r2SCAN predicts that Al₄Cu₃Rh [P4/mmm] has a field gradient Vzz (Rh) of 2.30 ×10²¹ V/m² and a field gradient's asymmetry (Rh) of 0.00.

r2SCAN predicts that GePd₂Y [Pnma] has a field gradient Vzz (Y) of -3.77 ×10²¹ V/m², a field gradient's asymmetry (Y) of 0.98, a field gradient Vzz (Pd) of -5.53 ×10²¹ V/m², a field gradient's asymmetry (Pd) of 0.51, a quadrupole coupling size (Pd) of 88.2 MHz and a highest NQR line (Pd) of 25.3 MHz.

r2SCAN predicts that LaPd₂Sc₂ [I4/mmm] has a field gradient Vzz (La) of 3.44 ×10²¹ V/m², a field gradient's asymmetry (La) of 0.00, a quadrupole coupling size (La) of 17.1 MHz, a highest NQR line (La) of 3.67 MHz, a field gradient Vzz (Sc) of 1.32 ×10²¹ V/m² and a field gradient's asymmetry (Sc) of 0.00.

r2SCAN gives AlW₃ [Cmcm] a field gradient Vzz (Al) of -1.55 ×10²¹ V/m², a field gradient's asymmetry (Al) of 0.88, a quadrupole coupling size (Al) of 5.48 MHz and a highest NQR line (Al) of 1.48 MHz.

r2SCAN+U+rVV10 predicts that Cl₆CoCr [C2] has a field gradient Vzz (Co) of -0.87 ×10²¹ V/m², a field gradient's asymmetry (Co) of 0.26, a quadrupole coupling size (Co) of 8.79 MHz, a highest NQR line (Co) of 1.87 MHz, a field gradient Vzz (Cr) of 0.53 ×10²¹ V/m² and a field gradient's asymmetry (Cr) of 0.15.

r2SCAN predicts that AlPt₅Si [P4/mmm] has a field gradient Vzz (Al) of -0.05 ×10²¹ V/m², a field gradient's asymmetry (Al) of 0.00, a quadrupole coupling size (Al) of 0.171 MHz, a highest NQR line (Al) of 0.051 MHz and a field gradient's asymmetry (Si) of 0.00.

r2SCAN predicts that Ge₆LuMn₆ [P6/mmm] has a field gradient Vzz (Lu) of -3.00 ×10²¹ V/m², a field gradient's asymmetry (Lu) of 0.00, a quadrupole coupling size (Lu) of 253 MHz, a highest NQR line (Lu) of 54.2 MHz, a field gradient Vzz (Mn) of -4.51 ×10²¹ V/m² and a field gradient's asymmetry (Mn) of 0.70.

r2SCAN+rVV10 predicts that CsKPdTe₂ [Imm2] has a field gradient Vzz (Cs) of 8.10 ×10²¹ V/m², a field gradient's asymmetry (Cs) of 0.25, a quadrupole coupling size (Cs) of 0.672 MHz, a highest NQR line (Cs) of 0.143 MHz, a field gradient Vzz (K) of 1.31 ×10²¹ V/m² and a field gradient's asymmetry (K) of 0.61.

r2SCAN+rVV10 gives Ge₂I₆Sn [C2/m] a field gradient Vzz (Sn) of 1.32 ×10²¹ V/m², a field gradient's asymmetry (Sn) of 0.15, a field gradient Vzz (Ge) of -0.47 ×10²¹ V/m², a field gradient's asymmetry (Ge) of 0.75, a quadrupole coupling size (Ge) of 2.21 MHz and a highest NQR line (Ge) of 0.351 MHz.

r2SCAN+U gives AgBr₆PuRb₂ [P2₁/c] a field gradient Vzz (Rb) of -1.08 ×10²¹ V/m², a field gradient's asymmetry (Rb) of 0.76, a quadrupole coupling size (Rb) of 3.49 MHz, a highest NQR line (Rb) of 1.90 MHz, a field gradient Vzz (Ag) of -1.67 ×10²¹ V/m² and a field gradient's asymmetry (Ag) of 0.53.

r2SCAN predicts that YAm4O9 [Imm2] has a field gradient Vzz (Y) of 9.00 ×10²¹ V/m² and a field gradient's asymmetry (Y) of 0.76.

r2SCAN+rVV10 predicts that As₄AtKO₆ [P6/mmm] has a field gradient Vzz (K) of 1.56 ×10²¹ V/m², a field gradient's asymmetry (K) of 0.00, a quadrupole coupling size (K) of 2.27 MHz, a highest NQR line (K) of 1.14 MHz, a field gradient Vzz (As) of -24.0 ×10²¹ V/m² and a field gradient's asymmetry (As) of 0.00.

r2SCAN+U gives LiLuMnO₃ [Cmcm] a field gradient Vzz (Li) of 0.43 ×10²¹ V/m², a field gradient's asymmetry (Li) of 0.03, a quadrupole coupling size (Li) of 0.412 MHz, a highest NQR line (Li) of 0.206 MHz, a field gradient Vzz (Lu) of 42.5 ×10²¹ V/m² and a field gradient's asymmetry (Lu) of 0.92.

r2SCAN predicts that H₂NaRbS₂ [I4/m] has a field gradient Vzz (S) of 17.3 ×10²¹ V/m², a field gradient's asymmetry (S) of 0.05, a quadrupole coupling size (S) of 29.1 MHz and a highest NQR line (S) of 14.6 MHz.

r2SCAN gives In₂Pt₉V [P4/mmm] a field gradient Vzz (V) of -3.20 ×10²¹ V/m², a field gradient's asymmetry (V) of 0.00, a quadrupole coupling size (V) of 4.03 MHz, a highest NQR line (V) of 0.863 MHz, a field gradient Vzz (In) of 1.33 ×10²¹ V/m² and a field gradient's asymmetry (In) of 0.00.

r2SCAN+rVV10 gives C₁₂H₂₀F₂GeN₂O₂ [C2/c] a field gradient Vzz (F) of 12.1 ×10²¹ V/m² and a field gradient's asymmetry (F) of 0.05.

r2SCAN predicts that InNbPt₆ [P4/mmm] has a field gradient Vzz (Nb) of 0.12 ×10²¹ V/m², a field gradient's asymmetry (Nb) of 0.00, a quadrupole coupling size (Nb) of 0.908 MHz, a highest NQR line (Nb) of 0.151 MHz, a field gradient Vzz (In) of 2.70 ×10²¹ V/m² and a field gradient's asymmetry (In) of 0.00.

r2SCAN+rVV10 predicts that MgHgTe2 [P-4m2] has a field gradient Vzz (Mg) of 0.199 ×10²¹ V/m², a field gradient's asymmetry (Mg) of 0.00, a quadrupole coupling size (Mg) of 0.957 MHz, a highest NQR line (Mg) of 0.287 MHz, a field gradient Vzz (Te) of -18.2 ×10²¹ V/m² and a field gradient's asymmetry (Te) of 0.94.

r2SCAN+rVV10 predicts that Ho₂LaNa₃Te₆ [C2/m] has a field gradient Vzz (La) of 1.48 ×10²¹ V/m², a field gradient's asymmetry (La) of 0.18, a quadrupole coupling size (La) of 7.39 MHz and a highest NQR line (La) of 1.58 MHz.

r2SCAN+rVV10 gives Cl₂IRh [C2/m] a field gradient Vzz (Rh) of 1.29 ×10²¹ V/m², a field gradient's asymmetry (Rh) of 0.64, a field gradient Vzz (I) of -76.2 ×10²¹ V/m², a field gradient's asymmetry (I) of 0.17, a quadrupole coupling size (I) of 1267 MHz and a highest NQR line (I) of 378 MHz.

r2SCAN gives K2MgZn3F12 [R-3m] a field gradient Vzz (K) of 0.02 ×10²¹ V/m², a field gradient Vzz (Mg) of 0.69 ×10²¹ V/m², a field gradient's asymmetry (Mg) of 0.00, a quadrupole coupling size (Mg) of 3.30 MHz, a highest NQR line (Mg) of 0.990 MHz and a field gradient Vzz (Zn) of -0.99 ×10²¹ V/m².

r2SCAN+rVV10 predicts that La₃PSe₂ [Immm] has a field gradient Vzz (P) of 1.25 ×10²¹ V/m², a field gradient's asymmetry (P) of 0.40, a field gradient Vzz (Se) of -1.55 ×10²¹ V/m² and a field gradient's asymmetry (Se) of 0.01.

r2SCAN+rVV10 gives BaSe₂Y [R3m] a field gradient Vzz (Ba) of -11.1 ×10²¹ V/m², a field gradient's asymmetry (Ba) of 0.00, a quadrupole coupling size (Ba) of 63.1 MHz, a highest NQR line (Ba) of 31.5 MHz, a field gradient Vzz (Y) of -0.28 ×10²¹ V/m² and a field gradient's asymmetry (Y) of 0.00.

r2SCAN gives LaPtTl [P6̄2m] a field gradient Vzz (La) of -1.03 ×10²¹ V/m², a quadrupole coupling size (La) of 5.13 MHz, a highest NQR line (La) of 1.09 MHz, a field gradient Vzz (Tl) of -3.89 ×10²¹ V/m² and a field gradient's asymmetry (Tl) of 0.87.